First-principles data

When SrMgZnGe2 in I-4m2 is calculated with DFT-r2SCAN, the volume of the conventional unit cell is 216.8 Å³ and the number of formula units Z is 2.
When Ga2AlBAs4 in P3m1, no. 156 is calculated with DFT-PBEsol, the unit cell volume is 163.1 Å³ and the number of atoms in the cell is 8.
When AlRuO4 in P21/c, no. 14 is calculated with DFT-HSE06, the cell volume V is 116.6 Å³ and the number of atoms in the cell is 12.
When W3Pd2 in I4/mmm is calculated with EAM (force field), the unit-cell volume is 169.4 Å³, the number of atoms in the cell is 10 and the volume per atom is 16.94 Å³.